DFT results

## Ca2ZnNSb in P4/mmm, No. 123
SCAN results
unit cell volume: 100.5 Å³
number of formula units Z: 1

## Sr5Sn3F in I4/mcm, No. 140
DFT-r2SCAN results
unit cell volume: 1185 Å³
number of atoms in the cell: 36
volume per atom: 32.93 Å³

## NbRu2Ni in P4/mmm, No. 123
BEEF-vdW results
unit cell volume: 56.34 Å³
number of formula units Z: 1

## Ti3O5(OH)2 in C2/m
HSEsol results
unit cell volume (48 atoms): 544.3 Å³
volume per atom: 11.34 Å³

## PtCuSn2 in P-3m1, No. 164
DFT-PBE results
unit cell volume (4 atoms): 80.70 Å³

## B2 VRu in Pm-3m, No. 221
PET-OMat-S (machine-learned potential) results
unit cell volume (Z = 1): 27.16 Å³

## In3AlP3Sb in Amm2
PET-MAD-S 1.6 (machine-learned potential) results
unit cell volume: 423.9 Å³
number of atoms in the cell: 16

## YNi4Sb2 in P4_2/mnm, No. 136
DFT-r2SCAN results
unit cell volume: 225.2 Å³
number of formula units Z: 2
volume per atom: 16.09 Å³

## SrAu5Zn in I-4m2
DFT-PBEsol results
unit cell volume (14 atoms): 266.9 Å³
volume per atom: 19.06 Å³

## Hf4MoCN4 in I4mm, No. 107
DFT-PBEsol results
unit cell volume: 224.6 Å³
number of atoms in the cell: 20

## HfVO4 in P4/nmm
DFT-r2SCAN results
unit cell volume: 117.0 Å³
number of atoms in the cell: 12
volume per atom: 9.752 Å³

## MgCd5Te6 in P3m1, No. 156
PBE+D3(BJ) results
unit cell volume: 412.3 Å³
number of formula units Z: 1